Simulation summary

r2SCAN+D4 run on C4H3As3 (Pc) finished: unit cell volume (20 atoms) = 336.2 Å³